r2SCAN+rVV10 with HSE06 band edges gives Mg vacancy in MgCd4Te5 (space group I-4m2) (remark: further charges may be stable) a zero-phonon line for electron capture in charge state -1 of 1.12 eV, a lattice relaxation energy for electron capture by the -1 charge state of 0.37 eV, an avg. phonon energy (e⁻ capture at q = -1) of 15 meV, a Huang–Rhys factor (lower bound) for electron capture in the -1 charge state of 24.7, a classical NMP barrier (e⁻ capture, initial charge state -1) of 0.37 eV and a free-to-bound emission peak (radiative electron capture, initial q = -1) of 0.74 eV.
r2SCAN with HSE06 band edges predicts that a native C interstitial (C_i) in T2-Al2MgC2 has a zero-phonon line for electron capture in charge state +1 of 1.44 eV, a lattice relaxation energy for electron capture by the +1 charge state of 0.48 eV, a free-to-bound emission peak (radiative electron capture, initial q = +1) of 0.96 eV and an emission FWHM at 300 K for electron capture in charge state +1 of 0.49 eV.
r2SCAN+rVV10 with HSE06 band edges predicts that C replacing Sb (CSb) in AgK2Sb (space group Cmcm) has an E_ZPL (hole capture, initial charge -1) of 1.36 eV, a Franck-Condon shift d_FC for capture of a hole by a center of charge -1 of 0.16 eV, a luminescence peak if a centre of charge -1 captures a hole radiatively of 1.20 eV and a photoluminescence linewidth at 300 K for recombination of a valence-band hole with the defect in charge state -1 of 0.21 eV.
r2SCAN with HSE06 band edges predicts that a native O interstitial (O_i) in Bi6HfO16P2 (space group C2) has a zero-phonon line for electron capture in charge state -1 of 2.49 eV, a lattice relaxation energy for electron capture by the -1 charge state of 1.53 eV, an avg. phonon energy (e⁻ capture at q = -1) of 48 meV, a classical NMP barrier (e⁻ capture, initial charge state -1) of 0.15 eV, a free-to-bound emission peak (radiative electron capture, initial q = -1) of 0.96 eV and an emission FWHM at 300 K for electron capture in charge state -1 of 0.75 eV.
r2SCAN+rVV10 with HSE06 band edges gives antisite Se on the Hg sublattice (SeHg) in HgMg3Se4 (space group P-43m) (remark: further charges may be stable) a zero-phonon line for electron capture in charge state +1 of 1.53 eV, a lattice relaxation energy for electron capture by the +1 charge state of 0.69 eV, an avg. phonon energy (e⁻ capture at q = +1) of 24 meV, a classical NMP barrier (e⁻ capture, initial charge state +1) of 0.26 eV, a free-to-bound emission peak (radiative electron capture, initial q = +1) of 0.84 eV and an emission FWHM at 300 K for electron capture in charge state +1 of 0.46 eV.
HSE06 gives N replacing O (NO) in hafnium zirconate (HfZrO4) (space group Cmmm) (4g site at (0.3, 0, 0)) a zero-phonon line for electron capture in charge state 0 of 3.49 eV, a lattice relaxation energy for electron capture by the 0 charge state of 1.32 eV, an avg. phonon energy (e⁻ capture at q = 0) of 54 meV, a Huang–Rhys factor (lower bound) for electron capture in the 0 charge state of 24.5, a classical NMP barrier (e⁻ capture, initial charge state 0) of 0.88 eV and a free-to-bound emission peak (radiative electron capture, initial q = 0) of 2.16 eV.
r2SCAN with HSE06 band edges predicts that Cl on O's site in LiTa3O8 (space group C2/c) (site 8f at 0.15 0.05 0.06) has an E_ZPL (hole capture, initial charge 0) of 4.50 eV, a Franck-Condon shift d_FC for capture of a hole by a center of charge 0 of 0.73 eV, a mean phonon energy ħω for hole capture at q = 0 of 80 meV, a lower-bound estimate of the Huang–Rhys parameter S for hole trapping in charge state 0 of 9.1, a classical activation energy for non-radiative capture of a hole by the defect with charge 0 of 4.86 eV and a luminescence peak if a centre of charge 0 captures a hole radiatively of 3.77 eV.
r2SCAN with HSE06 band edges gives vanadium replacing Hf in HfCa2O4 (space group Pbam) a zero-phonon line for electron capture in charge state +1 of 3.28 eV, a lattice relaxation energy for electron capture by the +1 charge state of 1.22 eV, an avg. phonon energy (e⁻ capture at q = +1) of 70 meV, a Huang–Rhys factor (lower bound) for electron capture in the +1 charge state of 17.5, a classical NMP barrier (e⁻ capture, initial charge state +1) of 0.87 eV and a free-to-bound emission peak (radiative electron capture, initial q = +1) of 2.06 eV.
r2SCAN with HSE06 band edges predicts that N replacing Se (NSe) in MgCu2SiSe3S (space group Cm) (site multiplicity 4, Wyckoff letter b, coordinates 0.12, 0.23, 0.74) (remark: further charges may be stable) has a zero-phonon line for electron capture in charge state 0 of 1.70 eV, a lattice relaxation energy for electron capture by the 0 charge state of 0.13 eV, an avg. phonon energy (e⁻ capture at q = 0) of 48 meV, a classical NMP barrier (e⁻ capture, initial charge state 0) of 4.64 eV, a free-to-bound emission peak (radiative electron capture, initial q = 0) of 1.57 eV and an emission FWHM at 300 K for electron capture in charge state 0 of 0.22 eV.
HSE06 predicts that Ni at an interstitial site (Ni_i) in 2H-tungsten(IV) selenide (space group P63/mmc) (remark: further charges may be stable) has a zero-phonon line for electron capture in charge state +1 of 0.96 eV, a lattice relaxation energy for electron capture by the +1 charge state of 0.16 eV, an avg. phonon energy (e⁻ capture at q = +1) of 25 meV and a free-to-bound emission peak (radiative electron capture, initial q = +1) of 0.80 eV.
DD-RSH-CAM predicts that Mo replacing Ba (MoBa) in tetragonal barium titanium oxide (remark: By its imaginary polar vibration the perfect crystal would distort at 0 K, and these numbers are for the undistorted form) has a zero-phonon line for electron capture in charge state +4 of 2.22 eV, a lattice relaxation energy for electron capture by the +4 charge state of 1.21 eV, an avg. phonon energy (e⁻ capture at q = +4) of 85 meV, a Huang–Rhys factor (lower bound) for electron capture in the +4 charge state of 14.2, a classical NMP barrier (e⁻ capture, initial charge state +4) of 0.21 eV and a free-to-bound emission peak (radiative electron capture, initial q = +4) of 1.01 eV.
r2SCAN with HSE06 band edges predicts that an O vacancy (VO) in Ti3Mg2O8 (space group P63mc) (6c site (0.16, 0.84, 0.27)) (remark: further charges may be stable) has an E_ZPL (hole capture, initial charge +1) of 3.38 eV, a Franck-Condon shift d_FC for capture of a hole by a center of charge +1 of 0.74 eV, a mean phonon energy ħω for hole capture at q = +1 of 75 meV, a lower-bound estimate of the Huang–Rhys parameter S for hole trapping in charge state +1 of 9.9, a classical activation energy for non-radiative capture of a hole by the defect with charge +1 of 2.37 eV and a luminescence peak if a centre of charge +1 captures a hole radiatively of 2.65 eV.
r2SCAN with HSE06 band edges gives N replacing O (NO) in W2Zn2SrBa3O12 (space group R3m) (site multiplicity 9, Wyckoff letter b, coordinates 0.17, 0.83, 0.08) a zero-phonon line for electron capture in charge state 0 of 2.87 eV, a lattice relaxation energy for electron capture by the 0 charge state of 1.52 eV, an avg. phonon energy (e⁻ capture at q = 0) of 50 meV, a Huang–Rhys factor (lower bound) for electron capture in the 0 charge state of 30.5, a classical NMP barrier (e⁻ capture, initial charge state 0) of 0.30 eV and a free-to-bound emission peak (radiative electron capture, initial q = 0) of 1.34 eV.
r2SCAN+rVV10 with HSE06 band edges predicts that O replacing N (ON) in C18H18Br2N2 (space group P21/c) has a zero-phonon line for electron capture in charge state +1 of 2.64 eV, a lattice relaxation energy for electron capture by the +1 charge state of 0.30 eV, an avg. phonon energy (e⁻ capture at q = +1) of 125 meV, a classical NMP barrier (e⁻ capture, initial charge state +1) of 4.57 eV, a free-to-bound emission peak (radiative electron capture, initial q = +1) of 2.34 eV and an emission FWHM at 300 K for electron capture in charge state +1 of 0.46 eV.
r2SCAN with HSE06 band edges gives Li replacing Mg (LiMg) in magnesium sulphate (MgSO4) (space group Cmcm) (remark: further charges may be stable) a zero-phonon line for electron capture in charge state 0 of 5.90 eV, a lattice relaxation energy for electron capture by the 0 charge state of 1.61 eV, an avg. phonon energy (e⁻ capture at q = 0) of 103 meV, a Huang–Rhys factor (lower bound) for electron capture in the 0 charge state of 15.7, a classical NMP barrier (e⁻ capture, initial charge state 0) of 2.85 eV and a free-to-bound emission peak (radiative electron capture, initial q = 0) of 4.29 eV.
r2SCAN with HSE06 band edges gives an O vacancy (VO) in K3SmP2O8 (space group P21/m) (2e site (0.94, 0.25, 0.9)) (remark: further charges may be stable; By its imaginary polar vibration the perfect crystal would distort at 0 K, and these numbers are for the undistorted form) a zero-phonon line for electron capture in charge state +1 of 4.13 eV, a lattice relaxation energy for electron capture by the +1 charge state of 1.84 eV, an avg. phonon energy (e⁻ capture at q = +1) of 77 meV, a Huang–Rhys factor (lower bound) for electron capture in the +1 charge state of 24.0, a classical NMP barrier (e⁻ capture, initial charge state +1) of 0.71 eV and a free-to-bound emission peak (radiative electron capture, initial q = +1) of 2.29 eV.
r2SCAN with HSE06 band edges gives a native S interstitial (S_i) in orthorhombic AIS a zero-phonon line for electron capture in charge state +1 of 1.15 eV, a lattice relaxation energy for electron capture by the +1 charge state of 0.38 eV, a free-to-bound emission peak (radiative electron capture, initial q = +1) of 0.78 eV and an emission FWHM at 300 K for electron capture in charge state +1 of 0.34 eV.
r2SCAN with HSE06 band edges predicts that antisite Al on the Y sublattice (AlY) in huntite-type yttrium aluminum borate has an E_ZPL (hole capture, initial charge -1) of 6.12 eV, a Franck-Condon shift d_FC for capture of a hole by a center of charge -1 of 1.86 eV, a mean phonon energy ħω for hole capture at q = -1 of 65 meV, a lower-bound estimate of the Huang–Rhys parameter S for hole trapping in charge state -1 of 28.5, a classical activation energy for non-radiative capture of a hole by the defect with charge -1 of 2.44 eV and a luminescence peak if a centre of charge -1 captures a hole radiatively of 4.26 eV.
r2SCAN with HSE06 band edges predicts that Fe replacing Nb (FeNb) in trigonal LN (remark: further charges may be stable) has a zero-phonon line for electron capture in charge state 0 of 2.70 eV, a lattice relaxation energy for electron capture by the 0 charge state of 1.09 eV, an avg. phonon energy (e⁻ capture at q = 0) of 75 meV, a Huang–Rhys factor (lower bound) for electron capture in the 0 charge state of 14.5 and a free-to-bound emission peak (radiative electron capture, initial q = 0) of 1.61 eV.
r2SCAN+rVV10 with HSE06 band edges predicts that Ge replacing As (GeAs) in SnSr3As4 (space group Pnma) (crystallographic site 8d, x/a = 0.13, y/b = 0.53, z/c = 0.96) has a zero-phonon line for electron capture in charge state 0 of 0.86 eV, a lattice relaxation energy for electron capture by the 0 charge state of 0.21 eV, an avg. phonon energy (e⁻ capture at q = 0) of 18 meV, a Huang–Rhys factor (lower bound) for electron capture in the 0 charge state of 11.5, a classical NMP barrier (e⁻ capture, initial charge state 0) of 0.50 eV and a free-to-bound emission peak (radiative electron capture, initial q = 0) of 0.65 eV.
r2SCAN with HSE06 band edges predicts that a S vacancy (VS) in AlTlGeS3 (space group P21/m) (2e site (0.64, 0.25, 0.4)) (remark: further charges may be stable) has a zero-phonon line for electron capture in charge state +1 of 0.71 eV, a lattice relaxation energy for electron capture by the +1 charge state of 0.30 eV, an avg. phonon energy (e⁻ capture at q = +1) of 23 meV, a Huang–Rhys factor (lower bound) for electron capture in the +1 charge state of 12.8, a classical NMP barrier (e⁻ capture, initial charge state +1) of 0.14 eV and a free-to-bound emission peak (radiative electron capture, initial q = +1) of 0.41 eV.
r2SCAN with HSE06 band edges gives a native Cu interstitial (Cu_i) in Cu2AgPSe4 (space group I-42m) (remark: further charges may be stable) an E_ZPL (hole capture, initial charge -1) of 1.02 eV, a Franck-Condon shift d_FC for capture of a hole by a center of charge -1 of 0.21 eV, a mean phonon energy ħω for hole capture at q = -1 of 18 meV, a lower-bound estimate of the Huang–Rhys parameter S for hole trapping in charge state -1 of 12.1, a classical activation energy for non-radiative capture of a hole by the defect with charge -1 of 0.77 eV and a luminescence peak if a centre of charge -1 captures a hole radiatively of 0.81 eV.
r2SCAN+rVV10 with HSE06 band edges gives Te vacancy in Mg2TeSe (space group I-42d) (remark: further charges may be stable) an E_ZPL (hole capture, initial charge 0) of 1.66 eV, a mean phonon energy ħω for hole capture at q = 0 of 23 meV and a classical activation energy for non-radiative capture of a hole by the defect with charge 0 of 0.09 eV.
r2SCAN with HSE06 band edges predicts that Mg on Sc's site in wolframite-type ScNbO4 (space group P2/c) (remark: further charges may be stable) has a zero-phonon line for electron capture in charge state 0 of 4.19 eV, a lattice relaxation energy for electron capture by the 0 charge state of 1.25 eV, an avg. phonon energy (e⁻ capture at q = 0) of 58 meV, a Huang–Rhys factor (lower bound) for electron capture in the 0 charge state of 21.7, a classical NMP barrier (e⁻ capture, initial charge state 0) of 1.73 eV and a free-to-bound emission peak (radiative electron capture, initial q = 0) of 2.94 eV.
r2SCAN with HSE06 band edges predicts that interstitial O in Al4GeO8 (space group C2/m) has an E_ZPL (hole capture, initial charge -2) of 3.08 eV, a Franck-Condon shift d_FC for capture of a hole by a center of charge -2 of 1.55 eV and a classical activation energy for non-radiative capture of a hole by the defect with charge -2 of 0.38 eV.
DD-RSH-CAM predicts that interstitial V in brannerite-type ZnV2O6 (space group C2/m) (remark: further charges may be stable) has an E_ZPL (hole capture, initial charge +1) of 3.27 eV, a Franck-Condon shift d_FC for capture of a hole by a center of charge +1 of 2.16 eV, a luminescence peak if a centre of charge +1 captures a hole radiatively of 1.11 eV and a photoluminescence linewidth at 300 K for recombination of a valence-band hole with the defect in charge state +1 of 0.90 eV.
r2SCAN with HSE06 band edges gives Al replacing Si (AlSi) in clinoenstatite (magnesium metasilicate) (4e site (0.05, 0.16, 0.82)) a zero-phonon line for electron capture in charge state 0 of 5.22 eV, a lattice relaxation energy for electron capture by the 0 charge state of 1.13 eV, an avg. phonon energy (e⁻ capture at q = 0) of 78 meV, a Huang–Rhys factor (lower bound) for electron capture in the 0 charge state of 14.5, a classical NMP barrier (e⁻ capture, initial charge state 0) of 3.68 eV and a free-to-bound emission peak (radiative electron capture, initial q = 0) of 4.08 eV.
r2SCAN with HSE06 band edges predicts that Ge replacing B (GeB) in H-lanthanum orthoborate (space group P21/m) has a zero-phonon line for electron capture in charge state +1 of 3.23 eV and a classical NMP barrier (e⁻ capture, initial charge state +1) of 0.01 eV.
r2SCAN with HSE06 band edges gives a B vacancy (VB) in Mg2BO3F (space group Pnma) a zero-phonon line for electron capture in charge state -1 of 3.30 eV.
r2SCAN with HSE06 band edges predicts that H at an interstitial site (H_i) in dizinc titanate (Zn2TiO4) (space group P4322) has an E_ZPL (hole capture, initial charge 0) of 3.57 eV, a Franck-Condon shift d_FC for capture of a hole by a center of charge 0 of 0.81 eV, a mean phonon energy ħω for hole capture at q = 0 of 68 meV, a lower-bound estimate of the Huang–Rhys parameter S for hole trapping in charge state 0 of 11.8, a classical activation energy for non-radiative capture of a hole by the defect with charge 0 of 2.37 eV and a luminescence peak if a centre of charge 0 captures a hole radiatively of 2.76 eV.
r2SCAN+rVV10 with HSE06 band edges gives Ta replacing Hf (TaHf) in 1T-hafnium disulphide an E_ZPL (hole capture, initial charge 0) of 1.39 eV, a Franck-Condon shift d_FC for capture of a hole by a center of charge 0 of 0.28 eV, a mean phonon energy ħω for hole capture at q = 0 of 32 meV, a lower-bound estimate of the Huang–Rhys parameter S for hole trapping in charge state 0 of 8.6, a classical activation energy for non-radiative capture of a hole by the defect with charge 0 of 1.10 eV and a luminescence peak if a centre of charge 0 captures a hole radiatively of 1.11 eV.
r2SCAN with HSE06 band edges gives a native Zn interstitial (Zn_i) in zinc tungsten oxide (ZnWO4) (space group P2/c) (remark: further charges may be stable) an E_ZPL (hole capture, initial charge +1) of 3.57 eV, a Franck-Condon shift d_FC for capture of a hole by a center of charge +1 of 0.41 eV, a mean phonon energy ħω for hole capture at q = +1 of 76 meV, a lower-bound estimate of the Huang–Rhys parameter S for hole trapping in charge state +1 of 5.4, a classical activation energy for non-radiative capture of a hole by the defect with charge +1 of 6.12 eV and a luminescence peak if a centre of charge +1 captures a hole radiatively of 3.16 eV.